r2SCAN meta-GGA run on tetragonal MoC in I4_1md, #109 finished: net moment = 0.00 μB/formula unit
r²SCAN+SOC run on tetragonal EuNiGa6 in P4/mmm, #123 (remark: another spin order may be lower) finished: magnetic moment = 6.84 μB/formula unit